Simulation summary

- MnNiPtAl (space group F-43m): DFT-r2SCAN ratio of absorption cross-section to particle volume for a small sphere suspended in water at wavelengths of 400 to 700 nm 22 μm²/μm³, ratio of absorption cross-section to particle volume for a small sphere suspended in water at wavelengths of 700 to 1350 nm 8.8 μm²/μm³
- Y₂RuCu intermetallic (space group No. 225): DFT-r2SCAN average Bader charge of Y 1.51 e, average Bader charge of Ru -1.98 e, average Bader charge of Cu -1.04 e
- Ca₃YPd₄ intermetallic (space group No. 229), (111) slab: DFT-r2SCAN surface energy γ 0.97 J/m2
- RbLi₆OsO₆ (rubidium lithium osmium oxide) (space group No. 166): DFT-r2SCAN E above hull 0.0 meV per atom, cohesive energy E_c 4.38 eV/atom, mass density 4.92 g/cc, ΔE_f with SOC -1.855 eV/atom
- Nb₆RhAl intermetallic (space group No. 200): DFT-r2SCAN heat of formation -0.29 eV/atom
- Au(100) on a SiB₃(100) substrate, coincidence cell 4: r²SCAN+rVV10 shortest interatomic distance across the interface 2.17 Å, interface dipole 0.116 eV
- C₇H₅AtO₂ (space group No. 4): r²SCAN+rVV10 V/N 11.9 A^3/atom
- La2CoScO6 (space group Fm-3m): r²SCAN+U elastic constant C11 400 GPa, elastic constant C12 95.0 GPa, elastic constant C44 85.6 GPa
- MoN2 (space group P-6m2), at 2.5 GPa: mTASK theoretical electronic band gap 1.08 eV
- BiCo2GaO5 (space group Cmcm): HSE06+D3 theoretical smallest direct band-gap energy E_g,dir 3.48 eV, mass density 8.17 g/cc
- double perovskite Sr₂AlNbO₆, N_O defect, in the growth limit that most favours this defect: r²SCAN with HSE06 band edges formation energy (charge +1, Fermi level at VBM) 0.85 eV, formation energy (charge 0, Fermi level at VBM) 2.15 eV, formation energy (charge -1, Fermi level at VBM) 3.73 eV
- CuSi₂O₅ (space group No. 10): r²SCAN+U+rVV10 (remark: the magnetic order is undecided) magnetization M 0.12 Bohr magnetons per atom